DFT results

Calculations on LaScAu4In2 (R-3m) with DFT (r2SCAN) yield a states at the Fermi level of 0.49 per eV per atom.
Calculations on Rh$_{3}$Zn$_{7}$ (C2/m) with DFT (r2SCAN) yield a wavelength (dip in reflectance) of 400 nm and a reflectance (dip in reflectance) of 38 %.
With mBEEF, we obtain for the (11-20) surface of BaSrPd2P2 (P-3m1) (4.1 Å film) (remark: doubtful: it includes the strain energy of another functional's geometry) a surface energy of 0.77 J/m2.
Calculations on Na$_{4}$NiMn$_{3}$S$_{8}$ (R-3m) with hybrid DFT (HSE06) yield a calculated gap of one spin of 2.53 eV.
With DFT (LDA), we obtain for Ta$_{3}$P$_{5}$ (Cmcm) a calculated band gap of 0.00 eV.
Calculations on the indium(001)–monolayer antimony telluride interface with r2SCAN+rVV10 yield a unrelaxed work of separation of 0.432 J/m², a spacing of 3.05 Å, a work function of the contact of 4.09 eV and a change of vacuum level on adding the sheet of 0.162 eV.
Calculations on NiPdCu4Zn6 (I4/mmm) with HISS yield a calculated band gap of 0.00 eV.
With DFT (r2SCAN), we obtain for Zr$_{4}$BN$_{3}$ (Pm-3m) (remark: without LO-TO splitting) a highest zone-center phonon of 572 cm-1.
Calculations on the point defect v$_{Ag}^{0}$ (site 1 of 2) in Ag$_{2}$CuAlSe$_{4}$ (I-4) (32-atom simulation cell, with respect to the elemental phases) with MACE-MPA-0 (machine-learned potential) yield a formation energy of 0.89 eV.
With r2SCAN+rVV10, we obtain for P-6m2 NbN(10-10) on Cmcm YGe3(001) a work of separation of 1.30 J/m², a shortest distance across of 2.02 Å and a contact potential of 1.55 eV.
With DFT (LDA), we obtain for Au2N4TeSe (P1) a calculated band gap of 1.02 eV.
With DFT (r2SCAN), we obtain for Ni4IrGa5 (P4/mmm) a nearest neighbours (Ni–Ga) of 2.50 Å and a nearest neighbours (Ir–Ga) of 2.61 Å.
With DFT (r2SCAN), we obtain for CaPtAuGe$_{2}$ (P4/nmm) an interband ε2 (3 eV) of 8.0 and an interband ε2 (5 eV) of 7.1.
Calculations on TlAg$_{2}$CrF$_{8}$ (P2/m) with r2SCAN+U yield a mean field temperature of 2.6 K, a Curie Weiss temperature of -0.91 K, a magnon bandwidth of 0.58 meV, a fastest magnon speed of 0.31 km/s and a slowest magnon speed of 0.04 km/s.
Calculations on Li$_{5}$YS$_{4}$ (Immm) with hybrid DFT (HSE06) yield a calculated band gap of 3.40 eV.
Calculations on pyrite-type SnO$_{2}$ (ε = +1% along [111], all other strain components zero) with N12 yield a lowest optical phonon at the zone centre (negative if imaginary) of 93.28 cm⁻¹.
With DFT (r2SCAN), we obtain for Ti$_{2}$ZnC MAX phase a unscreened plasma energy of free electrons of 4.21 eV, a least unscreened plasma energy over polarisations of 2.12 eV, a lowest plasmon of 13.58 eV, a sunlight absorbed by an opaque piece of 47 %, a daylight through a 10 nm film of 38 % and a width of hyperbolic range of 0.00 eV.
With DFT (r2SCAN), we obtain for Sc$_{5}$CuSe$_{6}$S$_{2}$ (R3m) a hole mass (harmonic mean over directions) of 0.921 m_e and an energy of mixing from Sc5CuS8 and Sc5CuSe8 in the F-43m structure of 3.712 meV/atom.
With r2SCAN+U, we obtain for Lu$_{2}$BiGa$_{3}$Mo$_{2}$O$_{12}$ (I4$_{1}$/acd) (temperature: 300) a share of the heat-carrying phonons' scattering that is by four-phonon collisions at 300 K by the Boltzmann equation in r2SCAN+U of 4.3 % and a free path beyond which half of the heat is carried at 300 K by the Boltzmann equation in r2SCAN+U of 56.7 nm.
Calculations on Ba$_{2}$PtCuSb$_{2}$ (P-6m2) with TASK yield a density of states within about 0.2 eV of the Fermi level of 0.373 states/eV per atom.
Calculations on RhGe on AlGaN2(000-1) with r2SCAN with HSE06 band edges (remark: this method failed its lab check) yield an electron barrier of 2.32 eV and a hole barrier of 1.87 eV.
Calculations on Tl$_{3}$CeBr$_{7}$ (Cm) with r2SCAN+rVV10 yield a calculated band gap of 0.84 eV.
With r2SCAN with HSE06 band edges, we obtain for the point defect v$_{Dy}$ in hexagonal Dy$_{2}$O$_{3}$ (remark: further charges may be stable; 4f levels left out) a transition level above valence band (+2/+1) of 0.91 eV, a transition level below conduction band (+2/+1) of 4.83 eV, a transition level above valence band (+1/-1) of 1.14 eV, a transition level below conduction band (+1/-1) of 4.61 eV, a transition level above valence band (-1/-3) of 1.39 eV and a transition level below conduction band (-1/-3) of 4.36 eV.
With DFT (r2SCAN), we obtain for NiRhPdPt (I-4m2) a mean Bader basin volume (Ni) of 10.5 Å³, a mean Bader basin volume (Rh) of 14.2 Å³, a mean Bader basin volume (Pd) of 14.1 Å³ and a mean Bader basin volume (Pt) of 16.6 Å³.